When WCrAsO in P4/nmm is calculated with DFT (r2SCAN), the energy above hull (E_hull) is 259 meV per atom, the E_coh is 5.14 eV/atom, the DOS at the Fermi level is 0.28 per eV per atom, the bare electronic specific heat coefficient γ is 2.64 mJ/(mol K²), the mass per unit volume is 7.80 g/cc and the heat of formation with spin-orbit effects included is -0.843 eV/atom. When Mg8Pd2Rh in C2/m is calculated with DFT (r2SCAN), the energy above hull (E_hull) is 32 meV per atom, the E_coh is 2.87 eV/atom, the DOS at the Fermi level is 0.36 per eV per atom, the bare electronic specific heat coefficient γ is 9.3 mJ/(mol K²) and the mass per unit volume is 4.22 g/cc. When AuHPuSb in P4/nmm is calculated with DFT (r2SCAN), the energy above hull (E_hull) is 24 meV per atom, the E_coh is 3.47 eV/atom, the DOS at the Fermi level is 0.52 per eV per atom, the bare electronic specific heat coefficient γ is 4.92 mJ/(mol K²), the mass per unit volume is 12.58 g/cc and the heat of formation with spin-orbit effects included is -0.559 eV/atom. We ran DFT (r2SCAN) on Be2Nb2Pt in P4/mbm and found that its energy above hull (E_hull) is 0.0 meV per atom, its E_coh is 5.76 eV/atom, its DOS at the Fermi level is 0.44 per eV per atom, its bare electronic specific heat coefficient γ is 5.20 mJ/(mol K²), its mass per unit volume is 9.92 g/cc and its heat of formation with spin-orbit effects included is -0.538 eV/atom.